{"formula": "Zr₂Au₃Ag", "sg": "P4mm, tetragonal", "xc": "PET-OMat-S (machine-learned potential)", "remark": "without LO-TO splitting", "highest phonon wavenumber at q = 0 (without LO–TO splitting) [1/cm]": 180}
{"formula": "nickel(II) sulfate", "sg": "Cmcm, orthorhombic", "xc": "r2SCAN+U", "calculated E_g^dir [eV]": 3.95}
{"formula": "Al₂Np₂O₅", "sg": "P4/mmm, tetragonal", "xc": "r²SCAN", "average volume per atom [Å³/atom]": 11.5}
{"formula": "Fe₂Pt₃Cu", "sg": "P4/mmm, tetragonal", "xc": "r²SCAN", "remark": "metallic, and in good metals electrons carry most of the heat", "ratio of bulk to shear moduli (K/G)": 2.70, "longitudinal sound velocity [km s⁻¹]": 4.58, "shear wave velocity [km s⁻¹]": 2.28, "average elastic wave velocity v_m [km s⁻¹]": 2.56, "T_Debye [K]": 318, "minimum lattice thermal conductivity [W m-1 K-1]": 0.89}
{"formula": "Y₃MnAlS₇", "sg": "P6₃, hexagonal", "xc": "r2SCAN and HSE06", "remark": "signs depend on the cell's orientation", "piezo coefficient d14 [pC/N]": 1.0, "piezo coefficient d15 [pC/N]": -0.1, "piezo coefficient d31 [pC/N]": 2.9, "piezo coefficient d33 [pC/N]": -13.5}
{"formula": "molybdenum diiodide", "sg": "Cmce, orthorhombic", "xc": "r2SCAN+D4", "spin contribution to the Mo magnetic moment [μB]": 0.00}
{"formula": "ScAuO2", "sg": "P63/mmc", "case": "+1% biaxial strain in the (0001) plane, other dimensions held", "xc": "PBEsol", "mean NN distance [Å]": 2.061, "shortest Au nearest-neighbour distance [Å]": 2.042, "first-shell Au bond distance (max.) [Å]": 2.042}
{"formula": "Bi₁₀Te₃", "sg": "R-3m, rhombohedral", "case": "neutral Bi vacancy (V_Bi) (site 2 of 5), in the bismuth-rich limit, using a cell of 52 atoms", "xc": "r2SCAN+D3(BJ)", "formation energy E_f [eV]": 1.73}
{"formula": "TiHg", "sg": "P4/mmm, tetragonal", "xc": "r²SCAN", "ε_2^inter(3 eV)": 12, "ε_2^inter(5 eV)": 19}
{"formula": "BaHSBr", "sg": "P6₃mc, hexagonal", "xc": "r²SCAN", "remark": "without LO-TO splitting", "highest phonon wavenumber at q = 0 (without LO–TO splitting) [1/cm]": 2709}
{"formula": "YVPt2Sn2", "sg": "Pmn21", "xc": "r²SCAN", "calculated E_g^dir [eV]": 0.86, "calculated band gap including spin-orbit coupling [eV]": 0.36}
{"formula": "La₂Ir₃AgSn₄", "sg": "P-4m2, tetragonal", "xc": "r²SCAN", "density of states at the Fermi level [per eV per atom]": 0.52}